DFT results

r2SCAN+rVV10 predicts that a (2 0 -1) slab of SnZnCu2TeSe3 (Cm) has a surface energy σ of 0.54 J/m2. r²SCAN predicts that TbPS4 (I4_1/acd) has an effective mass of electrons in the (001) plane of 1.9 m₀ and a me*[001] of 1.5 m₀. r²SCAN gives CuTiSc (P4/nmm) a magnetic Curie temperature of 20 K, a magnetic ordering temperature in the mean-field approximation of 28 K, a Curie-Weiss temperature θCW of 28 K and a magnon bandwidth W of 90 meV. r2SCAN with HSE06 band edges predicts that interstitial Ag in AgMnO4 (P21/c) (in equilibrium with the phases into which the crystal would decompose) has a charge-state +1 formation energy (EF at the VB maximum) of -0.46 eV and a charge-state 0 formation energy (EF at the VB maximum) of 0.81 eV. HSE06 predicts that ilmenite-type ZnGeO3 ((0001) plane strained biaxially by -2.4%) has a calculated energy gap of 4.76 eV. r2SCAN+rVV10 predicts that BaGa12O19 (P63/mmc) has a bulk modulus of 200 GPa. r2SCAN with spin–orbit coupling gives Cd2Ba5Sb4O2 (C2/m) a VB spin splitting of 0.00 meV, a linear spin-splitting coefficient for holes of 0.00 eV Å, a conduction band spin-splitting energy of 0.00 meV and a spin-splitting coefficient α for conduction electrons of 0.00 eV Å. r2SCAN+rVV10 gives P63/mmc Ti2GaN(10-10) on P63/mmc AgCoO2(10-12) (remark: this method failed a lab check: work of separation) an interfacial work of separation of 2.96 J/m2. r²SCAN predicts that Pt5WV4 (P4/mmm) has an elastic constant C11 of 495 GPa, an elastic constant C12 of 15.8 GPa, an elastic constant C13 of 141 GPa, an elastic constant C33 of 411 GPa, an elastic constant C44 of 159 GPa and an elastic constant C66 of 62.9 GPa. r²SCAN predicts that Zn2Cu4Zr3 (P-3m1) has an occupation n_4d per Zr atom of 3.5, an EF-referenced center of mass of the occupied Zr 4d partial DOS of -2.17 eV, an occupation n_3d per Cu atom of 9.7, an EF-referenced center of mass of the occupied Cu 3d partial DOS of -3.48 eV, an occupation n_3d per Zn atom of 9.9 and an EF-referenced center of mass of the occupied Zn 3d partial DOS of -7.18 eV. r2SCAN+rVV10 predicts that In2SbTe5 (C2/m) has a cell volume per atom of 32.0 Å³/atom. HSE06 gives Mn3Li8Ge4O15 (Cm) (remark: the magnetic order is undecided) a max. atomic moment of 3.92 Bohr magnetons, a magnetization of 0.17 T and an energetic preference for ferromagnetism over the lowest-lying alternative ordering of -167 meV per magnetic atom. r2SCAN with HSE06 band edges predicts that Ba incorporated on the Ga sublattice in GaAs has a ZPL position for electron capture by a center of charge 0 of 0.73 eV, a relaxation energy E_rel (electron capture, initial charge 0) of 0.33 eV, a ⟨ħω⟩ (e⁻ capture, initial q = 0) of 20 meV, a classical barrier for nonradiative electron capture in the 0 charge state of 0.12 eV, an Eem (radiative e⁻ capture, initial charge 0) of 0.40 eV and an emission linewidth at 300 K for electron capture by the 0 charge state of 0.32 eV. r²SCAN predicts that BiBa3KO6 (R-3c) has an energy above the convex hull of 0.0 meV/atom, a cohesive energy (E_coh) of 4.64 eV atom⁻¹, a D_calc of 6.31 g/cm³ and a ΔHf (incl. SOC) of -2.211 eV atom⁻¹. r2SCAN+rVV10 gives LuTlTe2 (R-3m) a 1D u_rms(Tl) at 298 K of 0.151 Å, a 1D u_rms(Lu) at 298 K of 0.101 Å and a 1D u_rms(Te) at 298 K of 0.101 Å. HSE06 with spin–orbit coupling predicts that mobile holes (h⁺) in Au2K2P2Se6 (C2/m) has a S (300 K, doping 1e+18 cm⁻³) of 578 μV/K, a S (300 K, doping 1e+19 cm⁻³) of 380 μV/K, a S (300 K, doping 1e+20 cm⁻³) of 192 μV/K and a S (300 K, doping 1e+21 cm⁻³) of 42 μV/K. MACE-MPA-0 (machine-learned potential) gives AuPdLaCa (F-43m) a formation enthalpy of -0.78 eV atom⁻¹. r2SCAN, with independent particles gives In2IrLa (Cmcm) (gap: HSE06) an absorber thickness for OD = 3 at λ = 193 nm of 55 nm, a n (film, λ = 193 nm) of 1.39 and a thin-film extinction coefficient (k) at λ = 193 nm of 2.00. r²SCAN gives Pd3Ag4Au2 (C2/m) an occupation n_4d per Pd atom of 9.5, an EF-referenced center of mass of the occupied Pd 4d partial DOS of -2.07 eV, an occupation n_4d per Ag atom of 9.9, an EF-referenced center of mass of the occupied Ag 4d partial DOS of -4.45 eV, an occupation n_5d per Au atom of 9.8 and an EF-referenced center of mass of the occupied Au 5d partial DOS of -4.16 eV. v2-sregTM gives the (010) surface of HfZr2N (Immm) (6.6 Å film) a work function φ of 3.55 eV. r²SCAN predicts that Pt4RuW5 (P4/mmm) has a cell volume per atom of 15.2 Å³/atom. r²SCAN gives CaSO3 (P2_1/c) (at T = 300 K) an intragranular κ_lat along the a axis (grain size 100 nm) of 1.9 W/(m K), a b-axis lattice thermal conductivity of a single 100 nm grain of 3.1 W/(m K) and a κL along c in a single 100 nm grain of 2.9 W/(m K). rVV10 predicts that Pb2NbO8Se2Cl (P2_1) has a calculated lowest direct bandgap of 2.40 eV. r2SCAN+rVV10 gives CeRb2P2S7 (C2) a valence-band separation Ev1 − Ev2 within the VBM spin channel of 0.01 eV and an energy separation between the spin-up and spin-down valence-band maxima of 1.07 eV. r²SCAN gives NiMg3Sr (Pm-3m) an elastic constant C11 of 98.3 GPa, an elastic constant C12 of 10.9 GPa and an elastic constant C44 of 12.3 GPa. r2SCAN+rVV10 gives ScAs (100) [Fm-3m] on a Cs2PtC2 (10-10) [P-3m1] substrate a minimum atom–atom distance between film and substrate of 3.63 Å and an interface dipole barrier of 2.72 eV. a thermal average over PBEsol's bands (fitted to HSE06's, with spin-orbit coupling) predicts that γ-CuBr has a valence-band conductivity effective mass based on HSE06 bands of 1.151 m₀. HSE06 gives NiLuO3 (Pnma) (under +2.25% shear between [010] and [100]) a magnetization M of 0.20 Bohr magnetons per atom. GGA-PBEsol gives CoRhMnSi (F-43m) a bulk modulus of 237 GPa. r²SCAN predicts that Ba3LuIr2O9 (P63/mmc) has a D(EF) of 0.28 per eV per atom. r2SCAN+rVV10 predicts that Hg4MgS5 (I-4) has a D_calc of 6.58 g/cm³, an energy relative to competing phases of 51 meV/atom and a cohesive energy (E_coh) of 2.50 eV atom⁻¹. r2SCAN with HSE06 band edges predicts that antisite Si on the P sublattice in BaSi7P10 (P1) (Wyckoff site 1a, x = 0.92, y = 0.64, z = 0.17) (remark: further charges may be stable) has a ZPL energy for hole capture by the -1 charge state of 0.84 eV, a reorganisation energy λ for hole capture by a centre of charge -1 of 0.27 eV, a ⟨ħω⟩ (h⁺ capture, initial q = -1) of 29 meV, a lower bound on the HR factor for hole capture at charge -1 of 9.4, a classical activation barrier to radiationless hole capture at a centre of charge -1 of 0.30 eV and an emission peak energy for radiative hole capture in charge state -1 of 0.57 eV.